1. Ti3Cu2 [No. 139], at 2 GPa: GGA-PBEsol lowest optical-branch frequency at the BZ center (negative for an imaginary mode) 156.4 cm⁻¹
2. stannite Ag2CdGeSe4: GGA-PBEsol lowest optical-branch frequency at the BZ center (negative for an imaginary mode) 26.11 cm⁻¹
3. NaMnSe2 [No. 119]: PET-OMat-S (machine-learned potential) lowest optical-branch frequency at the BZ center (negative for an imaginary mode) 48.30 cm⁻¹
4. LaAuSn [No. 186], +2% biaxial strain in the (0001) plane: GGA-PBEsol lowest optical-branch frequency at the BZ center (negative for an imaginary mode) 58.44 cm⁻¹